First-principles data

[r2SCAN] In2S3 (I4_1md): ordinary refractive index = 2.118, n (E ∥ c) = 2.085 [measured: In2S3 (γ, P-3m1): refractive index 3.06 (300 K, As-doped), refractive index 2.84 (300 K, Sb-doped)]
[r2SCAN] YZrCo4 (F-43m): Curie temp. = 449 K, mean-field estimate of the ordering temperature = 786 K, ΘCW = 786 K, magnon energy bandwidth = 635 meV
[r2SCAN] CdMnCr4S8 (F-43m): electron effective mass for density of states calculations = 0.92 m_0, effective density of states in the conduction band at 300 K = 2.2e+19 cm^-3, splitting between the lowest CB and the next like-spin CB = 0.09 eV, absolute energy difference between the majority- and minority-spin conduction band edges = 0.01 eV, hole effective mass = 0.74 m_0, effective hole mass for density of states calculations = 1.3 m_0
[r2SCAN shifted to the HSE06 gap] CaGa2As2O7 (R32): direct-transition absorption onset at α = 1 × 10⁴ cm⁻¹ = 5.46 eV, calculated blueshift of the absorption onset from the bandgap = 0.15 eV, direct-transition absorption onset at α = 10 × 10⁴ cm⁻¹ = 5.46 eV, α_dir(589 nm) = 0.00 per μm, η_max of an ideal 0.5 μm thick solar cell (direct transitions only) = 0.0 %
[r2SCAN] Zr2Ga3 (Fdd2): Zr 4d electron count per atom (filled states) = 3.1, occupied Zr 4d band centre relative to EF = -1.71 eV, Ga 4s electron count per atom (filled states) = 1.0, occupied Ga 4s band centre relative to EF = -6.65 eV, Ga 4p electron count per atom (filled states) = 2.2, occupied Ga 4p band centre relative to EF = -3.12 eV
[r2SCAN] La3Zn3Al (C2/m): colour parameter L* = 83, colour parameter a* = -2, b* = 1, chroma (C*ab) = 2
[HSE06] Ta1.5V0.5O5 (C2/c), random alloy: calculated Eg (with SOC) = 3.39 eV
[r2SCAN] Bi2O(SO4)2 (P-1): stiffness coefficient c44 = 21.6 GPa, stiffness coefficient c55 = 22.2 GPa, stiffness coefficient c66 = 19.3 GPa, stiffness coefficient c14 = -3.5 GPa, stiffness coefficient c15 = 0.1 GPa, stiffness coefficient c16 = -5.6 GPa
[r2SCAN] W2MoMnB4 (Pmm2): magnetic polarization J = 0.39 T, Fermi-level spin polarization = -11 %
[r2SCAN] MgRhF6 (P312): electron effective mass for density of states calculations = 14 m_0, effective density of states in the conduction band at 300 K = 1.3e+21 cm^-3, splitting between the lowest CB and the next like-spin CB = 2.12 eV, hole effective mass = 15 m_0, effective hole mass for density of states calculations = 18 m_0, NV (300 K) = 2e+21 cm^-3
[r2SCAN] La2ZnIn2 (C2/m): In 5s electron count per atom (filled states) = 1.2, occupied In 5s band centre relative to EF = -5.38 eV, In 5p electron count per atom (filled states) = 2.4, occupied In 5p band centre relative to EF = -1.55 eV
[r2SCAN's bands fitted to HSE06's (with spin-orbit coupling)] Ag2MgGeTe4 (I-4): Eg of the adopted band structure in HSE06 with spin-orbit interaction = 0.96 eV